crystal, symmetry, method, cell volume V (Z = 4) [Å³]
O6RbTe2Y, Pnma, DFT (r2SCAN), 726.8